DFT results

formula	space group	functional	remark	result
Sr$_3$Ag$_3$In intermetallic	C2/m	r²SCAN	-	Ag 4d orbital occupancy per atom 9.9; barycentre of the filled part of the Ag 4d band referenced to the Fermi energy -4.97 eV; In 5s orbital occupancy per atom 1.6; barycentre of the filled part of the In 5s band referenced to the Fermi energy -5.30 eV; In 5p orbital occupancy per atom 2.8; barycentre of the filled part of the In 5p band referenced to the Fermi energy -1.87 eV
Sc4SeS5	C2/m	r²SCAN	-	volume per atom 22.2 A^3/atom
CaMgZn$_2$O$_4$ (calcium magnesium zinc oxide)	I$\bar{4}$2m	r2SCAN shifted to the HSE06 gap	-	photon energy at which the direct absorption coefficient reaches 1 μm⁻¹ 3.71 eV; calculated absorption onset relative to the band gap 0.10 eV; photon energy at which the direct absorption coefficient reaches 10 μm⁻¹ 4.38 eV; direct-transition absorption coefficient α(589 nm) 0.00 per μm; theoretical maximum power conversion efficiency of a 0.5 μm thick solar cell from direct absorption 0.5 %
CaYPt intermetallic	Pnma	r²SCAN	-	N(E$_F$) with SOC 0.82 per eV per atom; SOC-corrected cohesive energy 4.67 eV/atom
LiVF4	P21/c	r2SCAN+U shifted to the HSE06 gap	-	refractive index n$_c$ at 589 nm 1.53; n (E ∥ b, λ = 589 nm) 1.55; refractive index along a* (λ = 589 nm) 1.58
Ta2Ni4Ir3Se	Cmmm	r2SCAN+rVV10	the magnetic order is undecided	largest local moment 0.06 μ_B; magnetisation μ$_{0M}$ 0.02 T; magnitude of the spin polarisation P at the Fermi energy 2 %; ferromagnetic stabilization energy relative to the lowest competing magnetic order 0.0 meV per magnetic atom
Y$_2$Ru$_2$Sn intermetallic	C2/c	r²SCAN	-	average Bader volume per Y atom 16.1 Å3; average Bader volume per Ru atom 25.1 Å3; average Bader volume per Sn atom 25.5 Å3
Zr2Pd3Au3	R32	r²SCAN	-	electric field gradient V$_{zz}$ at Zr 0.31 ×10²¹ V/m²; EFG asymmetry parameter η at the Zr site 0.00; Zr quadrupolar coupling constant C$_Q$ (absolute value) 1.32 MHz; highest-frequency Zr NQR line 0.395 MHz; electric field gradient V$_{zz}$ at Pd -6.75 ×10²¹ V/m²; EFG asymmetry parameter η at the Pd site 0.04
ScZn12	I4/mmm	r²SCAN	-	ħω_max 37 meV
NaCdZn$_2$F$_7$ (sodium cadmium zinc fluoride)	Imma	r²SCAN	-	ΔE$_f$ -2.63 eV/atom
Rb$_4$BaMn$_3$F$_{12}$ (rubidium barium manganese fluoride)	Im$\bar{3}$m	r2SCAN+U	-	F 2p orbital occupancy per atom 5.8; mean energy of the filled fluorine 2p states measured from the valence band edge -4.15 eV
ZrZn2Ge2	Cmcm	r²SCAN	-	intraband plasma frequency Ω$_p$ 3.7 eV; rms Fermi velocity 0.54 ×10⁶ m/s; electronic density of states N(E$_F$) for both spin directions 0.30 per eV per atom; electron-phonon coupling parameter λ$_{ep}$ 0.42; transport EPC parameter 0.42; energy below which phonons contribute 50% of the transport coupling constant λ$_{tr}$ 18 meV